Within r2SCAN+D3(BJ), S4 Sn1 W1 (Cm) is found to have a density of 5.732 g/cm^3, a mean nearest-neighbor separation of 2.441 Å, an a-axis lattice constant of 12.07 Å, a length of lattice vector b of 3.363 Å, a unit-cell parameter c of 6.244 Å and a conventional-cell β of 100.0 deg.

a-Si0.79B0.12Ba0.09O1.37N0.32 was studied in r2SCAN+rVV10 (remark: a learned potential made the glass), where its density equals 2.740 g/cm^3, its tensile modulus equals 78.129 GPa, its average cation coordination number equals 4.178, its average bond distance equals 1.828 Å and its ΔE_form equals -2.546 eV/atom.

Within DFT-r2SCAN, C6 Na1 (P2/m) is found to have a density of 2.12 g/cm^3, a decomposition energy ΔE_d (compound minus competing phases) of 35 meV atom⁻¹, a cohesion energy of 6.65 eV/atom and an electronic density of states at the Fermi level N(E_F) of 0.24 per eV per atom.

Within r2SCAN+rVV10, Cs1 K2 O6 Pr1 Sb2 (P-3m1) is found to have a density of 4.48 g/cm^3.

Be1 Cu1 O2 (P4_2/mmc) was studied in r2SCAN+U+rVV10, where its density equals 5.02 g/cm^3 and its decomposition energy ΔE_d (compound minus competing phases) equals 30 meV atom⁻¹.

PtCo4Ni3 (Pmm2) was studied in DFT-PBEsol, where its density equals 11.35 g/cm^3, its mean nearest-neighbor separation equals 2.418 Å, its a-axis lattice constant equals 2.526 Å, its length of lattice vector b equals 3.507 Å, its unit-cell parameter c equals 10.03 Å and its mean bond length between the Pt site and its 12 nearest neighbours equals 2.571 Å.

Mn1 O1 (P6_3/mmc) was studied in r2SCAN+U, where its density equals 5.36 g/cm^3 and its decomposition energy ΔE_d (compound minus competing phases) equals 38 meV atom⁻¹. In experiments on Mn1 O1 (manganosite, Fm-3m), the density is 5.365 g/cm³ (from cell volume).

As2 O4 Sr1 (C2/m) was studied in r2SCAN+rVV10, where its density equals 4.20 g/cm^3.